crystal & symmetry & method & volume of the conventional unit cell [Å³] & number of atoms in the cell \\
\hline
Cr2SnTeO8 & Cmmm, No. 65 & r2SCAN+U & 260.6 & 24 \\